In2Se2S (space group I4_1md)
functional: HSE06 with independent particles
electronic dielectric constant ε∞ (HSE06, IPA): 5.01
optical absorption coefficient at 248 nm (HSE06 bands): 54.72 per μm